DFT results

| compound | symmetry | method | remark | net moment [μB/formula unit] |
|---|---|---|---|---|
| ZnMn2Sc3 | P4/mmm | r²SCAN | another spin order may be lower | 6.35 |
| Zr4N3 | R-3m | r²SCAN | - | 0.00 |
| rhombohedral tricalcium silicate | R3m | r2SCAN+rVV10 | - | 0.00 |
| KRbSi2 | I41/acd | r²SCAN | - | 0.00 |
| Pa3ThAs | I4/mmm | r²SCAN | - | 0.00 |
| Th2Te5 | I4/mmm | r2SCAN+rVV10 | - | 0.00 |
| AlGaCo4U4 | P4/m | r²SCAN | - | 6.23 |
| SnAlCr4C2 | P-6m2 | LAK | another spin order may be lower | 5.28 |
| Ag4TiSc | P4/mmm | HSE12 | other calculations of this phase find no net moment | 1.00 |
| CoK2Cl2F4 | C2/m | r2SCAN+U | - | 0.00 |
| Cr2VCs3F12 | Amm2 | HSE03 | another spin order may be lower | 8.00 |
| TaZr2C2 | C2/m | r²SCAN | - | 0.00 |
| VWS2Te2 | P-6m2 | PBE+D3(BJ) | another spin order may be lower | 0.92 |
| Cu7Pt12Pd12Os | Pm-3m | revTPSS | - | 0.00 |
| Tl2Se (thallium(I) selenide) | P63/mmc | r2SCAN+rVV10 | - | 0.00 |
| ZnAs2 (zinc diarsenide) | P43212 | HSE06 | - | 0.00 |